Computed values

compound, space group, functional, direction-averaged plasma frequency [eV]
Cu3GaS4, Pmn21, "r²SCAN, from the Fermi surface", 2.89
NaY2S3, P63/mmc, "r²SCAN, from the Fermi surface", 3.25
Ru3Rh7, P-6m2, "r²SCAN, from the Fermi surface", 7.20
Sr3Sn4, Cmcm, "r²SCAN, from the Fermi surface", 2.24